Formula  Space group  Functional  Result
TiV2N3  I4/mmm  PBEsol  volume of the unit cell 105.1 Å³; number of formula units Z 2; volume per atom 8.761 Å³
CdNiS2  R3m  PBE  unit cell volume (hexagonal axes) 249.7 Å³; number of atoms in the cell 12; volume per atom 20.81 Å³
discandium carbide  P-3m1  r²SCAN  unit cell volume (3 atoms) 54.15 Å³; volume per atom 18.05 Å³
Mn3Fe5As4  P4mm  r²SCAN  unit-cell volume (Z = 1) 173.2 Å³
NaYbP2S6  P-1  BLYP  unit cell volume (Z = 2) 517.4 Å³; volume per atom 25.87 Å³
GaMo3O6  P-1  r²SCAN  volume of the unit cell (40 atoms) 559.6 Å³; volume per atom 13.99 Å³
In2GaN3  I-4m2  PBE  volume of the conventional unit cell 175.0 Å³; number of atoms in the cell 12
Ti9Zn3CN2  P-3m1  MACE-MPA-0 (machine-learned potential)  cell volume V (15 atoms) 207.3 Å³
Zr2Al5Si  C2/m  r²SCAN  volume of the unit cell 272.5 Å³; number of atoms in the cell 16
CaAl4As4Se  R3m  HSE06  cell volume V (hexagonal axes, 30 atoms) 745.5 Å³
tetragonal Nb5Ge3  -  MACE-MPA-0 (a learned potential that was trained on PBE), at its own relaxed structure and not DFT's  conventional cell volume 539.8 Å³; number of atoms in the cell 32
Sr8Ca18MgO27  R-3m  r²SCAN  unit cell volume (hexagonal axes, 162 atoms) 2368 Å³; volume per atom 14.62 Å³
WMo  C2/m  EAM (force field)  conventional cell volume 252.8 Å³; number of formula units Z 8; volume per atom 15.80 Å³
SrWF6  P312  r2SCAN+SOC  unit cell volume (Z = 1) 135.9 Å³
CeCoC2  Amm2  r²SCAN  volume of the unit cell (Z = 2) 101.8 Å³
LaTeCl  Pnma  r2SCAN+rVV10  unit cell volume (12 atoms) 338.9 Å³
ordered Sn0.25Ge0.25Si0.5O2  Pmmm  SevenNet-0 (machine-learned potential)  volume of the conventional unit cell 115.7 Å³; number of atoms in the cell 12
AgGaSiSe4  I-4  r2SCAN+rVV10  volume of the conventional unit cell (14 atoms) 338.8 Å³; volume per atom 24.20 Å³
BaRuAl4  Pmma  r²SCAN  cell volume V (12 atoms) 262.0 Å³
TlAu7O4  C2/m  PBE  volume of the unit cell 473.6 Å³; number of formula units Z 2
YAl2B2N5  Imm2  r²SCAN  volume of the unit cell 189.5 Å³; number of atoms in the cell 20; volume per atom 9.473 Å³
Cd4SeTe3  I-42m  PBE  cell volume 555.3 Å³; number of atoms in the cell 16
BaIn4  I4/mmm  r2SCAN+rVV10  conventional cell volume 295.8 Å³; number of formula units Z 2
Be3ZnSTe3  R3m  MACE-MPA-0+D3(BJ) (machine-learned potential)  unit cell volume (hexagonal axes) 513.2 Å³; number of atoms in the cell 24
Ba4AlInSn2As2  Pm  PBEsol  cell volume V (10 atoms) 356.3 Å³; volume per atom 35.63 Å³
B20 ruthenium monosilicide  -  PBE  unit-cell volume (Z = 4) 106.1 Å³
Sr2PtAu3In4  P-4m2  r²SCAN  unit cell volume (Z = 1) 246.8 Å³; volume per atom 24.68 Å³
Y3TaO7  C2221  r2SCAN+rVV10  unit cell volume 579.0 Å³; number of formula units Z 4
α-iron(II) sulfate  -  PBE  unit cell volume 290.9 Å³; number of formula units Z 4; volume per atom 12.12 Å³
phi-AgIn2  -  PBE  cell volume (12 atoms) 281.0 Å³
indium(III) oxide  C2/m  SevenNet-0 (machine-learned potential)  conventional cell volume (Z = 4) 275.7 Å³
AlInGa4P4Sb2  P1  HSE06  conventional cell volume 285.9 Å³; number of atoms in the cell 12